First-principles data

When SrPd2F6 [C2/m, no. 12] is calculated with r2SCAN+rVV10, the avg. Bader vol. (Sr) is 16.7 Å³, the avg. Bader vol. (Pd) is 16.4 Å³ and the avg. Bader vol. (F) is 15.0 Å³.
We ran r2SCAN+rVV10 on trigonal CaZn2P2 (0001) on a rhombohedral Bi2Te3 (0001) substrate and found that its work of separation is 0.41 J/m^2 and its minimum distance across the interface d_min is 2.94 Å.